{"formula": "HgZn₄BeTe₆", "sg": "C222", "xc": "r2SCAN+rVV10", "ionisation energy of a hydrogen-like donor [meV]": 15.4, "donor Bohr radius [Å]": 40.6, "total (electronic + ionic) dielectric constant ε0 for screening of a point charge": 11.5}